DFT results

Mo5 Pt2 W1 (space group #12) by r2SCAN+SOC (remark: doubtful: it includes the strain energy of another functional's geometry) => mixing energy relative to Mo3Pt and W3Pt in the P2/m structure -2.467 meV atom⁻¹